## Al₂Zn₁₀La (Fmmm, No. 69)
r²SCAN results
ρ × λ (worst axis): 19.8 ×10⁻¹⁶ Ω m²